Simulation summary

Crystal  Symmetry  Functional  Result
Ba2Sr2Fe4O11  Cmmm, orthorhombic  r2SCAN+U  avg. on-site spring constant k of Ba 127 N/m; avg. on-site spring constant k of Sr 112 N/m; avg. on-site spring constant k of Fe 261 N/m; avg. on-site spring constant k of O 125 N/m
Ru4Ir3  P63/m  r²SCAN  dNN(Ru–Ru) 2.65 Å; nearest-neighbour bond length d(Ru–Ir) 2.66 Å